| Formula | Space group | System | Method | Relative energy vs. the C2 ordering with 100% heteroatomic pairs [meV per atom] |
|---|---|---|---|---|
| CsRbIn₂Br₄ | C2, #5 | C2-type order, 67% pairs of dissimilar atoms | PET-MAD-S 1.6 (machine-learned potential) | -2.516 |